We ran r2SCAN+rVV10 on CuSeF (C2/m, monoclinic) and found that its elastic stiffness constant C$_{46}$ is 7.9 GPa.
We ran r2SCAN meta-GGA on Fe$_{5}$Rh$_{4}$Pt (P4/mmm, tetragonal) and found that its elastic stiffness constant C$_{11}$ is 269 GPa, its elastic stiffness constant C$_{12}$ is 171 GPa, its elastic stiffness constant C$_{13}$ is 201 GPa, its elastic stiffness constant C$_{33}$ is 221 GPa, its elastic stiffness constant C$_{44}$ is 107 GPa and its elastic stiffness constant C$_{66}$ is 99.2 GPa.
We ran r2SCAN meta-GGA on Sc$_{2}$Zn$_{3}$Ga$_{3}$ (Pmmm, orthorhombic) and found that its elastic stiffness constant C$_{44}$ is 69.4 GPa, its elastic stiffness constant C$_{55}$ is 72.1 GPa and its elastic stiffness constant C$_{66}$ is 67.7 GPa.
When B-Ta$_{2}$O$_{5}$ (C2/c, monoclinic) is calculated with r2SCAN meta-GGA, the elastic stiffness constant C$_{11}$ is 325 GPa, the elastic stiffness constant C$_{12}$ is 97.7 GPa, the elastic stiffness constant C$_{13}$ is 88.6 GPa, the elastic stiffness constant C$_{22}$ is 231 GPa, the elastic stiffness constant C$_{23}$ is 97.1 GPa and the elastic stiffness constant C$_{33}$ is 219 GPa.
When Y$_{3}$ScAl$_{8}$ (R3m, rhombohedral) is calculated with r2SCAN meta-GGA, the elastic stiffness constant C$_{11}$ is 178 GPa, the elastic stiffness constant C$_{12}$ is 39.8 GPa, the elastic stiffness constant C$_{13}$ is 44.4 GPa, the elastic stiffness constant C$_{33}$ is 173 GPa, the elastic stiffness constant C$_{44}$ is 73.6 GPa and the elastic stiffness constant C$_{14}$ is 6.1 GPa.
We ran r2SCAN meta-GGA on Zr$_{4}$InGaC$_{2}$ (P$\bar{6}$m2, hexagonal) and found that its elastic stiffness constant C$_{11}$ is 273 GPa, its elastic stiffness constant C$_{12}$ is 69.5 GPa, its elastic stiffness constant C$_{13}$ is 66.7 GPa, its elastic stiffness constant C$_{33}$ is 235 GPa and its elastic stiffness constant C$_{44}$ is 82.6 GPa.
We ran r2SCAN meta-GGA on Mg$_{2}$Si$_{2}$AsP$_{3}$ (C2, monoclinic) and found that its elastic stiffness constant C$_{44}$ is 44.5 GPa, its elastic stiffness constant C$_{55}$ is 30.3 GPa, its elastic stiffness constant C$_{66}$ is 51.2 GPa, its elastic stiffness constant C$_{15}$ is -23.4 GPa, its elastic stiffness constant C$_{25}$ is 5.1 GPa and its elastic stiffness constant C$_{35}$ is 6.4 GPa.
We ran r2SCAN meta-GGA on Pd$_{5}$PtCu$_{6}$ (Cmmm, orthorhombic) and found that its elastic stiffness constant C$_{44}$ is 98.3 GPa, its elastic stiffness constant C$_{55}$ is 98.9 GPa and its elastic stiffness constant C$_{66}$ is 16.3 GPa.
When Dy$_{3}$CuSnS$_{7}$ (P6$_{3}$, hexagonal) is calculated with r2SCAN meta-GGA, the elastic stiffness constant C$_{11}$ is 118 GPa, the elastic stiffness constant C$_{12}$ is 42.5 GPa, the elastic stiffness constant C$_{13}$ is 49.4 GPa, the elastic stiffness constant C$_{33}$ is 81.0 GPa and the elastic stiffness constant C$_{44}$ is 32.1 GPa.
We ran r2SCAN meta-GGA on inverse Heusler Fe$_{2}$CoGa and found that its elastic stiffness constant C$_{11}$ is 194 GPa, its elastic stiffness constant C$_{12}$ is 162 GPa and its elastic stiffness constant C$_{44}$ is 127 GPa.
When Y$_{2}$B$_{5}$ (C2/c, monoclinic) is calculated with r2SCAN meta-GGA, the elastic stiffness constant C$_{11}$ is 265 GPa, the elastic stiffness constant C$_{12}$ is 28.3 GPa, the elastic stiffness constant C$_{13}$ is 63.9 GPa, the elastic stiffness constant C$_{22}$ is 339 GPa, the elastic stiffness constant C$_{23}$ is 43.7 GPa and the elastic stiffness constant C$_{33}$ is 308 GPa.
When Ba2P2O7 (Pnma) is calculated with r2SCAN meta-GGA, the elastic stiffness constant C$_{44}$ is 27.8 GPa, the elastic stiffness constant C$_{55}$ is 24.0 GPa and the elastic stiffness constant C$_{66}$ is 29.5 GPa.
When KErTe2 (R-3m) is calculated with r2SCAN+rVV10, the elastic stiffness constant C$_{11}$ is 66.9 GPa, the elastic stiffness constant C$_{12}$ is 17.2 GPa, the elastic stiffness constant C$_{13}$ is 20.3 GPa, the elastic stiffness constant C$_{33}$ is 51.9 GPa, the elastic stiffness constant C$_{44}$ is 23.7 GPa and the elastic stiffness constant C$_{14}$ is 9.8 GPa.
We ran r2SCAN meta-GGA on Pd$_{2}$Al (Pnma, orthorhombic) and found that its elastic stiffness constant C$_{11}$ is 243 GPa, its elastic stiffness constant C$_{12}$ is 141 GPa, its elastic stiffness constant C$_{13}$ is 114 GPa, its elastic stiffness constant C$_{22}$ is 252 GPa, its elastic stiffness constant C$_{23}$ is 155 GPa and its elastic stiffness constant C$_{33}$ is 263 GPa.
When ZrSe$_{3}$ (Cmcm, orthorhombic) is calculated with r2SCAN+rVV10 (remark: elastically unstable), the elastic stiffness constant C$_{11}$ is 99.4 GPa, the elastic stiffness constant C$_{12}$ is 7.7 GPa, the elastic stiffness constant C$_{13}$ is 17.6 GPa, the elastic stiffness constant C$_{22}$ is 47.0 GPa, the elastic stiffness constant C$_{23}$ is 15.2 GPa and the elastic stiffness constant C$_{33}$ is 130 GPa.
When V$_{7}$Au (I4/mmm, tetragonal) is calculated with r2SCAN meta-GGA, the elastic stiffness constant C$_{11}$ is 259 GPa, the elastic stiffness constant C$_{12}$ is 135 GPa, the elastic stiffness constant C$_{13}$ is 131 GPa, the elastic stiffness constant C$_{33}$ is 277 GPa, the elastic stiffness constant C$_{44}$ is 64.4 GPa and the elastic stiffness constant C$_{66}$ is 92.7 GPa.
We ran r2SCAN meta-GGA on IrZnGe$_{2}$ (Cmcm, orthorhombic) and found that its elastic stiffness constant C$_{44}$ is 49.5 GPa, its elastic stiffness constant C$_{55}$ is 95.4 GPa and its elastic stiffness constant C$_{66}$ is 37.8 GPa.
We ran r2SCAN meta-GGA on ZrAuZn$_{3}$ (P2$_{1}$/m, monoclinic) and found that its elastic stiffness constant C$_{11}$ is 193 GPa, its elastic stiffness constant C$_{12}$ is 88.8 GPa, its elastic stiffness constant C$_{13}$ is 95.1 GPa, its elastic stiffness constant C$_{22}$ is 199 GPa, its elastic stiffness constant C$_{23}$ is 110 GPa and its elastic stiffness constant C$_{33}$ is 141 GPa.
We ran r2SCAN meta-GGA on LaCu$_{3}$Si$_{2}$ (C2/m, monoclinic) and found that its elastic stiffness constant C$_{46}$ is 2.0 GPa.
We ran r2SCAN meta-GGA on Sc$_{6}$Ir$_{2}$O (P2$_{1}$/c, monoclinic) and found that its elastic stiffness constant C$_{44}$ is 50.6 GPa, its elastic stiffness constant C$_{55}$ is 45.2 GPa, its elastic stiffness constant C$_{66}$ is 36.0 GPa, its elastic stiffness constant C$_{15}$ is 2.4 GPa, its elastic stiffness constant C$_{25}$ is -8.8 GPa and its elastic stiffness constant C$_{35}$ is -6.9 GPa.
We ran r2SCAN meta-GGA on ScRuAl (I4mm, tetragonal) and found that its elastic stiffness constant C$_{11}$ is 261 GPa, its elastic stiffness constant C$_{12}$ is 83.3 GPa, its elastic stiffness constant C$_{13}$ is 94.8 GPa, its elastic stiffness constant C$_{33}$ is 172 GPa, its elastic stiffness constant C$_{44}$ is 87.1 GPa and its elastic stiffness constant C$_{66}$ is 93.1 GPa.
We ran r2SCAN+rVV10 on Cs$_{2}$B$_{12}$Br$_{12}$ (R$\bar{3}$, rhombohedral) and found that its elastic stiffness constant C$_{15}$ is -0.8 GPa.
We ran r2SCAN meta-GGA on Pd$_{2}$GeO$_{6}$ (Pnnm, orthorhombic) and found that its elastic stiffness constant C$_{44}$ is 131 GPa, its elastic stiffness constant C$_{55}$ is 84.4 GPa and its elastic stiffness constant C$_{66}$ is 106 GPa.
We ran r2SCAN meta-GGA on Rb$_{7}$NaZn$_{2}$O$_{6}$ (P$\bar{1}$, triclinic) and found that its elastic stiffness constant C$_{45}$ is 1.2 GPa, its elastic stiffness constant C$_{46}$ is -0.5 GPa and its elastic stiffness constant C$_{56}$ is 0.7 GPa.
When Pd$_{2}$ZrO$_{6}$ (P$\bar{3}$1m, trigonal) is calculated with r2SCAN meta-GGA, the elastic stiffness constant C$_{11}$ is 354 GPa, the elastic stiffness constant C$_{12}$ is 172 GPa, the elastic stiffness constant C$_{13}$ is 175 GPa, the elastic stiffness constant C$_{33}$ is 239 GPa, the elastic stiffness constant C$_{44}$ is 132 GPa and the elastic stiffness constant C$_{15}$ is -0.3 GPa.
We ran r2SCAN meta-GGA on PbGe(PO4)2 (C2/c) and found that its elastic stiffness constant C$_{11}$ is 98.1 GPa, its elastic stiffness constant C$_{12}$ is 61.1 GPa, its elastic stiffness constant C$_{13}$ is 27.3 GPa, its elastic stiffness constant C$_{22}$ is 237 GPa, its elastic stiffness constant C$_{23}$ is 73.8 GPa and its elastic stiffness constant C$_{33}$ is 143 GPa.
We ran r2SCAN meta-GGA on SiO$_{2}$ (C222, orthorhombic) and found that its elastic stiffness constant C$_{11}$ is 64.5 GPa, its elastic stiffness constant C$_{12}$ is 32.9 GPa, its elastic stiffness constant C$_{13}$ is -11.5 GPa, its elastic stiffness constant C$_{22}$ is 83.9 GPa, its elastic stiffness constant C$_{23}$ is -21.2 GPa and its elastic stiffness constant C$_{33}$ is 53.7 GPa.
When YRu$_{2}$GeC (Cmcm, orthorhombic) is calculated with r2SCAN meta-GGA, the elastic stiffness constant C$_{11}$ is 229 GPa, the elastic stiffness constant C$_{12}$ is 142 GPa, the elastic stiffness constant C$_{13}$ is 134 GPa, the elastic stiffness constant C$_{22}$ is 315 GPa, the elastic stiffness constant C$_{23}$ is 124 GPa and the elastic stiffness constant C$_{33}$ is 298 GPa.
We ran r2SCAN+rVV10 on NiB$_{12}$H$_{12}$ (C2/c, monoclinic) (remark: elastically unstable) and found that its elastic stiffness constant C$_{44}$ is -0.1 GPa, its elastic stiffness constant C$_{55}$ is 2.6 GPa, its elastic stiffness constant C$_{66}$ is -1.5 GPa, its elastic stiffness constant C$_{15}$ is 0.4 GPa, its elastic stiffness constant C$_{25}$ is -0.6 GPa and its elastic stiffness constant C$_{35}$ is -1.7 GPa.
We ran r2SCAN+rVV10 on C$_{5}$H$_{7}$N$_{3}$O$_{2}$ (P$\bar{1}$, triclinic) and found that its elastic stiffness constant C$_{24}$ is -2.3 GPa, its elastic stiffness constant C$_{25}$ is -0.7 GPa, its elastic stiffness constant C$_{26}$ is -1.1 GPa, its elastic stiffness constant C$_{34}$ is 12.8 GPa, its elastic stiffness constant C$_{35}$ is 10.3 GPa and its elastic stiffness constant C$_{36}$ is 2.9 GPa.
When Cs2Al2O(PO4)2 (P-1) is calculated with r2SCAN meta-GGA, the elastic stiffness constant C$_{11}$ is 70.9 GPa, the elastic stiffness constant C$_{12}$ is 9.4 GPa, the elastic stiffness constant C$_{13}$ is 18.9 GPa, the elastic stiffness constant C$_{22}$ is 103 GPa, the elastic stiffness constant C$_{23}$ is 18.2 GPa and the elastic stiffness constant C$_{33}$ is 38.5 GPa.
We ran r2SCAN meta-GGA on Ca$_{6}$MgGa (I4/mmm, tetragonal) and found that its elastic stiffness constant C$_{11}$ is 40.6 GPa, its elastic stiffness constant C$_{12}$ is 9.6 GPa, its elastic stiffness constant C$_{13}$ is 18.7 GPa, its elastic stiffness constant C$_{33}$ is 31.8 GPa, its elastic stiffness constant C$_{44}$ is 21.6 GPa and its elastic stiffness constant C$_{66}$ is 19.0 GPa.